CsAsN₂ (space group Fd3̄m); LAK; mean electron effective mass: 0.18 electron masses
PtCoNiSi6 (space group Imm2); PBEsol; density of states within about 0.2 eV of the Fermi level: 0.152 states/eV per atom
CsTmZnSe₃ (space group Cmcm), Zn vacancy; r2SCAN+rVV10 with HSE06 band edges (remark: further charges may be stable; 4f levels left out); transition level above valence band (+2/0): 0.18 eV; transition level below conduction band (+2/0): 2.89 eV; transition level above valence band (-1/-2): 1.09 eV; transition level below conduction band (-1/-2): 1.97 eV
Ga₆P₂As₃Sb (space group P4̄m2), (001) biaxial strain, ε = +3%; HSE06; calculated smallest direct gap: 1.048 eV; energy relative to the unstrained cell: 15.14 meV/atom; mean in-plane stress, positive in tension: 3.394 GPa
KAlH₄P₄O₁₄ (space group P1̄); r2SCAN+rVV10; gap slope with pressure: 81.2 meV/GPa; calculated gap slope with log volume: -3.17 eV; calculated least direct gap slope with log volume: -3.64 eV; hydrostatic bulk modulus: 39.0 GPa
TiRe deposited on β-Ga₂O₃ (001); r²SCAN; interface energy: -2.29 J/m²
Co₂FeAl₀.₂₅Si₀.₇₅ (space group Fm3̄m), randomly mixed alloy; r²SCAN; formation energy: -0.42 eV per atom
BaMnP2S8 (space group P-3), at 300 K; r²SCAN; lattice thermal conductivity within one 100 nm grain (a): 1.3 W/(m K); lattice thermal conductivity within one 100 nm grain (b): 1.3 W/(m K); lattice thermal conductivity within one 100 nm grain (c): 0.70 W/(m K)